{"compound": "Heusler HfNi2Sn", "method": "r²SCAN", "unit cell volume (Z = 4) [Å³]": 241.5}